Simulation summary

Nb4Mo3Ru2 (P-3m1) by r²SCAN => cell volume 145.6 Å³, number of formula units Z 1, volume per atom 16.17 Å³
matlockite-type SrClF by r²SCAN => cell volume 118.6 Å³, number of formula units Z 2